B2 CoGa (Pm-3m) | the RPA on formation and cohesion (on r2SCAN's orbitals) | RPA atomization energy per atom: 3.74 eV atom⁻¹
PdAu2 (P-3m1) | the RPA on formation and cohesion (on r2SCAN's orbitals) | RPA atomization energy per atom: 3.42 eV atom⁻¹ | RPA energy of formation ΔE_f: -0.041 eV atom⁻¹
α-B6O | the RPA on formation and cohesion (on r2SCAN's orbitals) | RPA atomization energy per atom: 5.90 eV atom⁻¹ | RPA energy of formation ΔE_f: -0.75 eV atom⁻¹
RaBiO2Cl (Cmcm) | the RPA on formation and cohesion (on r2SCAN's orbitals) | RPA atomization energy per atom: 4.18 eV atom⁻¹ | RPA energy of formation ΔE_f: -2.188 eV atom⁻¹